DFT results

| Formula | Symmetry | System | Method | Remark | Result |
|---|---|---|---|---|---|
| Bi2In4O9 | #55 | - | r2SCAN | - | calculated band gap E_g 2.75 eV |
| Sb2Te2S | R-3m | - | r²SCAN+rVV10 shifted to the HSE06 gap | - | ordinary refractive index at 589 nm 5.80; refractive index for 589 nm light polarised parallel to the c-axis 5.93 |
| C26H24N2NiO2S4 | #2 | - | r²SCAN+rVV10 | - | second-order elastic constant C24 0.8 GPa; second-order elastic constant C25 -0.7 GPa; second-order elastic constant C26 3.0 GPa; second-order elastic constant C34 -0.2 GPa; second-order elastic constant C35 -4.8 GPa; second-order elastic constant C36 1.6 GPa |
| BaMgAu5Si2 | #123 | - | r2SCAN | - | L* value 81; a* coordinate in CIELAB color space 3; CIELAB yellow-blue coordinate b* 3; chroma in the CIE L*a*b* colour space 4 |
| NiCu2Zn | I-4m2 | - | r2SCAN | - | abs. cross section per particle volume (small sphere in water, 400–700 nm) 19 μm²/μm³; abs. cross section per particle volume (small sphere in water, 700–1350 nm) 4.8 μm²/μm³ |
| Bi2SF4 | #160 | - | r²SCAN+rVV10 | - | cell volume per atom 15.4 Å3/atom |
| PdAgZn2 | Fm-3m | - | r2SCAN | - | elastic shear modulus 31.0 GPa; Young's modulus of elasticity 86.3 GPa; Poisson's ratio σ 0.39; D_calc 9.78 g cm⁻³; inverse volume compressibility 135 GPa; universal elastic anisotropy index 9.6 |
| SrGa2 | P6/mmm | - | r2SCAN | - | intraband plasma frequency Ω_p 3.9 eV; Fermi-surface rms of the electron group velocity 0.62 ×10⁶ m/s; electron–phonon coupling-weighted log-average phonon energy ħω_log 13 meV; α²F(ω)/ω-weighted RMS phonon energy 16 meV; λ⟨ω²⟩ 91 meV²; phonon energy at 50% of the integrated e-ph coupling strength λ 12 meV |
| Rh2MnAl | #123 | - | r2SCAN | - | V_zz at the Al nucleus 0.52 ×10²¹ V/m²; η_Q(Al) 0.00; magnitude of e²qQ/h at the Al site 1.84 MHz; maximum aluminum nuclear quadrupole resonance (NQR) frequency 0.553 MHz |
| ScIn8(AsF6)7F6 | #148 | - | HSE06 | - | calculated band gap E_g 2.01 eV |
| CoPd2NiGe8 | #5 | - | PET-OMat-S (machine-learned potential) | - | cell volume per atom 16.4 Å3/atom |
| Tl2BaTe2 | #166 | - | HSE06+D3 | - | magnetization M 0.00 μB/atom |
| K2PdCl2F4 | #139 | - | r2SCAN | - | electron effective mass 0.74 mₑ |
| Cs2NaVO4 | #11 | - | r2SCAN | - | E_f -2.40 eV/atom |
| Ni5Al6 | Immm | - | r2SCAN | - | magnetization M 0.00 μB/atom |
| InGa2AlAs4 | #38 | - | HSE06 | - | calculated band gap E_g 1.14 eV |
| MgGa2SiAs4 | #42 | - | HSE06 | - | cell volume per atom 23.1 Å3/atom |
| Hf3Te2 | #139 | uniaxial [100] strain of +4.5% | rVV10 | - | calculated band gap E_g 0.00 eV |
| GaZrSe | #139 | - | r2SCAN | - | avg. Bader charge (Ga) -0.55 e; avg. Bader charge (Zr) 1.66 e; avg. Bader charge (Se) -1.11 e |
| trigonal K3ErV2O8 | - | holes | HSE06 | - | Seebeck coefficient S at T = 600 K and doping concentration 1e+18 cm⁻³ 821 μV/K; Seebeck coefficient S at T = 600 K and doping concentration 1e+19 cm⁻³ 622 μV/K; Seebeck coefficient S at T = 600 K and doping concentration 1e+20 cm⁻³ 424 μV/K; Seebeck coefficient S at T = 600 K and doping concentration 1e+21 cm⁻³ 226 μV/K |
| amorphous S54Sb46 | - | - | r²SCAN+rVV10 | a learned potential made the glass | vibrational specific heat (harmonic, T = 500 K) 0.332 kJ/(kg K); vibrational specific heat (harmonic, T = 600 K) 0.334 kJ/(kg K) |
| chalcopyrite BeSiAs2 | - | - | AFQMC on cohesion (with the RPA's size correction) | - | E_coh (AFQMC) 3.853 eV/atom; correlation share of E_coh 43 % |
| La2Ir2Si2C | #12 | - | r2SCAN | - | shortest Ir–C distance 1.90 angstrom; shortest Ir–Si distance 2.42 angstrom; shortest La–C distance 2.80 angstrom |
| Cu3Au-type TiZn3 | - | - | r2SCAN | - | shortest Ti–Zn distance 2.74 angstrom |